With DFT-r2SCAN, we obtain for hexagonal RhPdAs (P$\bar{6}$2m) (-2% uniaxial strain along [0001]) a strain averaged over the two transverse directions of 0.703 %.
With r2SCAN with HSE06 band edges, we obtain for $\mathrm{I_{Te}}$ in marcasite FeTe$_2$ (in the growth that favours it most) (remark: further charges may be stable) an E$_{form}$ at the VBM (q = +1) of 1.73 eV and an E$_{form}$ at the VBM (q = 0) of 2.80 eV.
Calculations on $\mathrm{N_{S}}$ in monoclinic Rb$_2$GeS$_3$ (C2/m) (site 4g at 0 0.26 0) with r2SCAN+rVV10 with HSE06 band edges yield a number of unpaired electrons in the +2 charge state of 1, a number of unpaired electrons in the +1 charge state of 0.00, a number of unpaired electrons in the 0 charge state of 1 and a number of unpaired electrons in the -1 charge state of 0.00.
Calculations on the orthorhombic VCr$_2$C(041) surface (Cmcm) (no spin) with DFT-r2SCAN yield an E$_{vac}$ − E$_F$ of 4.28 eV.
With DFT-r2SCAN, we obtain for orthorhombic MgHfZnSn (Pmmm) a Hf quadrupolar coupling magnitude of 384 MHz, a position of the highest-frequency peak in the hafnium NQR spectrum of 76.0 MHz, a principal component of the electric field gradient at the zinc site of -5.69 ×10²¹ V/m², an EFG asymmetry (Zn) of 0.76, a Zn quadrupolar coupling magnitude of 16.8 MHz and a position of the highest-frequency peak in the zinc NQR spectrum of 4.62 MHz.
Calculations on trigonal La$_6$FeSn$_2$S$_{14}$ (P3) with DFT-r2SCAN yield a saturation magnetic polarisation J$_s$ of 0.083 T.
With DFT-r2SCAN, we obtain for Li5PS (P4/mmm) a volume of 14.1 Å³/atom.
Calculations on the 119Sn Mössbauer spectrum of UPtSn (P-62m) with DFT-r2SCAN yield an isomer shift (IS) at the Sn site relative to CaSnO$_3$ or SnO$_2$ of 1.76 mm/s.
With DFT-PBEsol, we obtain for SrAu2Al3 (P6/mmm) (remark: without LO-TO splitting) an ω$_{max}$(Γ) of 353 1/cm.
Calculations on tetragonal YTaGe (P4/nmm) with DFT-r2SCAN yield a d(log moment)/d(log volume) of -0.28 and a bulk modulus B of 111 GPa.
Calculations on rhombohedral Ni$_2$CoTeO$_6$ (R3) with r2SCAN+U yield a Néel temperature of 39 K, a molecular-field ordering temperature of 62 K, a Weiss temperature of -19 K, a magnon energy bandwidth of 20 meV, a maximum spin-wave velocity of 3.0 km s⁻¹ and a minimum spin-wave velocity of 0.93 km s⁻¹.
With HSE06+D3, we obtain for orthorhombic Sc$_2$TeS$_2$ (Immm) a calculated energy band gap of 1.37 eV.
Calculations on orthorhombic LaPtGe$_2$ (Cmcm) with HSEsol yield a volume of 20.5 Å³/atom.
With DFT-HSE06, we obtain for Mg on C's site next to P on C's site in C (Fd-3m) a total magnetisation (charge state +1) of 0 μB, a total magnetisation (charge state 0) of 1 μB and a total magnetisation (charge state -1) of 0 μB.
With DFT-r2SCAN, we obtain for BaCaGa2 (P4/mmm) an elastic stiffness C11 of 47.2 GPa, an elastic stiffness C12 of 30.5 GPa, an elastic stiffness C13 of 20.7 GPa, an elastic stiffness C33 of 72.4 GPa, an elastic stiffness C44 of 26.0 GPa and an elastic stiffness C66 of 37.6 GPa.
With r2SCAN + spin-orbit coupling, we obtain for rhombohedral Bi2Se3 (R-3m) (remark: The undoped crystal's own electrons and holes change the coefficient by 10 μV/K or more up to 10¹⁸ per cm³ at 300 K, up to 10¹⁹ at 600 K and up to 10²⁰ at 900 K, and the second set's often at heavier doping and lower temperature too. Those values, of which some even have their sign reversed, hang on the gap, and on giving electrons and holes the same relaxation time. r2SCAN usually makes a gap too narrow. HSE06 gives these bands a gap of 0.09 eV) a relaxation-time-normalized electrical conductivity of the undoped crystal at 300 K of 0.18 ×10¹⁸ per Ω m s, a relaxation-time-normalized electrical conductivity of the undoped crystal at 600 K of 0.99 ×10¹⁸ per Ω m s and a relaxation-time-normalized electrical conductivity of the undoped crystal at 900 K of 2.7 ×10¹⁸ per Ω m s.
Calculations on monoclinic Pb$_4$(BO$_3$)$_2$(SO$_4$) (P2$_1$/c) with vdW-DF3-opt2 yield a length of lattice vector a of 6.927 Å, a length of lattice vector b of 15.952 Å, a unit-cell edge length c of 9.610 Å and an angle β between lattice vectors a and c of 110.22 °.
Calculations on LaRh2GeSb (P4/nmm) with DFT-r2SCAN yield an unscreened Drude plasma energy of 3.59 eV, a lowest of the three principal unscreened plasma energies of 1.93 eV, a lowest bulk plasmon energy of 15.65 eV, a −Re(ε)/Im(ε) at a wavelength of 633 nm of 0.04, a total solar absorptance of an opaque surface of 46 % and a visible light transmittance of a 10 nm film of 37 %.
Calculations on cubic K$_2$Ir$_3$O$_9$ (I23) with DFT-r2SCAN yield a principal component of the electric field gradient at the potassium site of 3.58 ×10²¹ V/m², an EFG asymmetry (K) of 0.00, a K quadrupolar coupling magnitude of 5.21 MHz and a position of the highest-frequency peak in the potassium NQR spectrum of 2.61 MHz.
With DFT-r2SCAN, we obtain for Na substituting for Pd in B2 MnPd (Pm-3m) (1 in 16) a D(E) averaged from about 0.4 eV below to about 0.4 eV above E$_F$ of 0.485 states/eV per atom and a net spin magnetisation per cell of 0.000 μB.
With DFT-r2SCAN, we obtain for tetragonal MoPd$_9$Au$_2$ (P4/mmm) a size of the spin moment per molybdenum atom with spin-orbit interaction included of 0.45 μB.
With DFT-PBEsol, we obtain for TaZn7 (Fm-3m) a D(E) averaged from about 0.2 eV below to about 0.2 eV above E$_F$ of 0.283 states/eV per atom.
With DFT-r2SCAN, we obtain for trigonal Ba$_2$Li$_6$In (P$\bar{3}$m1) (+3% uniaxial strain along [0001]) (remark: doubtful: the k-mesh, or the interpolation on it, may be too coarse) a D(E) averaged from about 0.2 eV below to about 0.2 eV above E$_F$ of 0.494 states/eV per atom.
Calculations on Co2MoSi (P4/mmm) with DFT-r2SCAN yield a μ_Co of 0.64 μB, a μ_Mo of 0.07 μB and a μ_Si of -0.03 μB.